Calculated properties

1. Sr₃Mg₂Ag₄ (C2/m): r²SCAN stiffness matrix element C46 1.7 GPa
2. SrAlSiH (P3m1): r²SCAN stiffness matrix element C11 150 GPa, stiffness matrix element C12 39.6 GPa, stiffness matrix element C13 22.3 GPa, stiffness matrix element C33 71.8 GPa, stiffness matrix element C44 42.6 GPa, stiffness matrix element C14 -15.1 GPa
3. TiTaNbIr (F-43m): r²SCAN stiffness matrix element C11 366 GPa, stiffness matrix element C12 151 GPa, stiffness matrix element C44 76.9 GPa
4. Sr₂MgAu (Amm2): r²SCAN stiffness matrix element C11 39.8 GPa, stiffness matrix element C12 24.5 GPa, stiffness matrix element C13 21.2 GPa, stiffness matrix element C22 34.1 GPa, stiffness matrix element C23 21.2 GPa, stiffness matrix element C33 39.4 GPa
5. Nb₇V (I4/mmm): r²SCAN stiffness matrix element C11 213 GPa, stiffness matrix element C12 155 GPa, stiffness matrix element C13 119 GPa, stiffness matrix element C33 236 GPa, stiffness matrix element C44 19.5 GPa, stiffness matrix element C66 58.8 GPa
6. Sc₄MgNi₅ (P4/mmm): r²SCAN stiffness matrix element C11 167 GPa, stiffness matrix element C12 85.6 GPa, stiffness matrix element C13 79.9 GPa, stiffness matrix element C33 169 GPa, stiffness matrix element C44 51.4 GPa, stiffness matrix element C66 58.5 GPa
7. LaAu₂GaGe (P4/nmm): r²SCAN stiffness matrix element C11 164 GPa, stiffness matrix element C12 52.1 GPa, stiffness matrix element C13 88.6 GPa, stiffness matrix element C33 137 GPa, stiffness matrix element C44 50.0 GPa, stiffness matrix element C66 31.4 GPa
8. Zr₃Pd₄P₃ (Pnma): r²SCAN stiffness matrix element C44 92.0 GPa, stiffness matrix element C55 71.0 GPa, stiffness matrix element C66 94.5 GPa
9. MnRhIrGa (F-43m): r²SCAN stiffness matrix element C11 286 GPa, stiffness matrix element C12 184 GPa, stiffness matrix element C44 127 GPa
10. KNaThF6 (P-3): r²SCAN stiffness matrix element C11 79.1 GPa, stiffness matrix element C12 38.8 GPa, stiffness matrix element C13 28.2 GPa, stiffness matrix element C33 66.2 GPa, stiffness matrix element C44 18.6 GPa, stiffness matrix element C14 2.2 GPa
11. MgCrF₅ (P2₁/c): r²SCAN+U stiffness matrix element C46 5.2 GPa
12. RbAuF4 (I4/mcm): r²SCAN stiffness matrix element C11 26.0 GPa, stiffness matrix element C12 17.0 GPa, stiffness matrix element C13 22.1 GPa, stiffness matrix element C33 44.4 GPa, stiffness matrix element C44 10.3 GPa, stiffness matrix element C66 9.0 GPa